PBEsol+DMFT run on Co4AlInGaGe in Pmm2 finished: electronic heat capacity coefficient γ = 40.656 mJ/(mol K²)
PBEsol+DMFT run on Zr8Co2N in C2/m, +1.2% uniaxial strain along [010] finished: electronic heat capacity coefficient γ = 29.93 mJ/(mol K²)